r2SCAN meta-GGA predicts that MgGa2SiN4 [I-42m] has a mean static permittivity of 9.0, a mean polar phonon of 97 meV and a mean phonon of 59 meV.

r2SCAN meta-GGA predicts that Al2CO [R-3m] has a mean static permittivity of 14.4, a mean polar phonon of 93 meV and a mean phonon of 59 meV.

r2SCAN meta-GGA predicts that rhombohedral AlBiO₃ has a mean static permittivity of 48.3, a mean polar phonon of 61 meV and a mean phonon of 45 meV. As measured, AlBiO3 (R3c) has a static permittivity of 94.2 (rhombohedral, ceramic, 298 K).